{"compound": "monoclinic ordered K0.5Na2.5H2F", "space_group": "Cm", "method": "RPA@r²SCAN", "formation energy referenced to the P-3m1 phases of K3H2F and Na3H2F [meV per atom]": 19.76}